First-principles data

OFR2 gives VRu3 (Pm-3m) a unit cell volume of 53.40 Å³ and a number of atoms in the cell of 4. HISS predicts that TiAuAl (F-43m) has a conventional cell volume of 220.2 Å³ and a number of formula units Z of 4. DFT (PBEsol) predicts that NaO3Cl (P2_1/m) has a volume of the unit cell of 139.3 Å³ and a number of atoms in the cell of 10. r2SCAN meta-GGA gives CdZn4Te5 (R3m) a volume of the conventional unit cell (hexagonal axes) of 895.4 Å³, a number of formula units Z of 3 and a volume per atom of 29.85 Å³. SevenNet-0 (machine-learned potential) predicts that IrGe (Pnma) has a volume of the unit cell (8 atoms) of 126.9 Å³ and a volume per atom of 15.86 Å³. r²SCAN+U predicts that Ni2Fe5RuO12 (R32) has a cell volume (hexagonal axes, 120 atoms) of 1223 Å³. DFT-LDA predicts that Sn4S5Se3 (R3m) has a unit cell volume (hexagonal axes, 36 atoms) of 852.7 Å³ and a volume per atom of 23.69 Å³. AM05 gives cubic double perovskite barium yttrium niobate a conventional cell volume (40 atoms) of 602.1 Å³.